Calculated properties

AgEuSb [P63/mmc, no. 194] / r2SCAN+rVV10 / centre of gravity of the occupied Sb 5s states with respect to the Fermi energy -9.98 eV / number of 5p electrons per antimony atom in filled states 3.9 / centre of gravity of the occupied Sb 5p states with respect to the Fermi energy -2.83 eV
ZnBe4Te5 [I-4m2, no. 119] / hybrid DFT (HSE06) / photon energy at which the absorption coefficient reaches 10 μm⁻¹ 4.001 eV / reflectance at 589 nm 21.98 % / RI at 589 nm 2.765 / Im(ñ) at 589 nm 0.000 / RI at 193 nm 2.164 / Im(ñ) at 193 nm 3.189
VRhPdAu [P4mm] / DFT (r2SCAN) / Vzz at the Pd nucleus 2.74 ×10²¹ V/m² / Pd quadrupolar asymmetry parameter ηQ 0.00 / absolute value of the nuclear quadrupole coupling constant of palladium 43.6 MHz / highest ν_NQR(Pd) 13.1 MHz
NaInSe [Cmcm] / DFT (r2SCAN) / net magnetic moment μ 0.00 Bohr magnetons per atom
ZnMgSrF6 [P-31c, no. 163], V(Sr) defect / r2SCAN with HSE06 band edges (remark: further charges may be stable) / luminescence band width at 300 K for capture of an electron by the defect with charge -1 0.84 eV
AuKCO3 [Ibca, no. 73] / DFT (r2SCAN) / Vzz at the K nucleus 1.58 ×10²¹ V/m² / K quadrupolar asymmetry parameter ηQ 0.13 / absolute value of the nuclear quadrupole coupling constant of potassium 2.30 MHz / highest ν_NQR(K) 1.15 MHz / C quadrupolar asymmetry parameter ηQ 0.33
Zn4CdS2Te3 [R3m, no. 160], +1.6% biaxial strain parallel to (10-10), zero out-of-plane strain / hybrid DFT (HSE06) / lowest zone-centre optic mode frequency (negative when imaginary) 30.30 cm^-1
β-gallia [C2/m, no. 12], nearest-neighbor F(O)–Fe(Ga) pair / hybrid DFT (HSE06) / (+2/+1) level relative to the valence band maximum 0.32 eV / (+2/+1) level's depth below the conduction band minimum 3.86 eV / (+1/0) level relative to the valence band maximum 3.05 eV / (+1/0) level's depth below the conduction band minimum 1.13 eV